Simulation summary

Calculations on Ca1 Ir1 P1 in I41md, no. 109 with r²SCAN yield a formation energy of -1.07 eV atom⁻¹.

Calculations on a-Sn14Ge17Se69 (at.%) with r²SCAN+rVV10 (remark: a learned potential made the glass; this method failed its lab check; its conductivities tend to be low) yield a thermal conductivity (Allen-Feldman, 300 K) of 0.138 W m⁻¹ K⁻¹ and a thermal diffusivity coefficient at 300 K of 0.108 mm²/s.